Task: estimate the r²SCAN result for monoclinic Ag₂TeO₃ (001) (space group P2₁/c).
Answer: surface energy 0.3 J m-2

Task: estimate the r²SCAN result for tetragonal LiBC₂O₆ (102) (space group I4̄2d) (remark: perhaps lowered by a distortion).
Answer: surface energy 0.1 J m-2